Formula & Symmetry & System & Method & Median mean free path of heat carriers [nm] & v$_{median}$ of heat-carrying phonons [km/s] & Median relaxation time τ of the heat carriers [ps] \\
\hline
triclinic MnO$_7$TeV$_2$ & P-1, triclinic & at 300 K & r²SCAN+U & 61 & 2.7 & 17 \\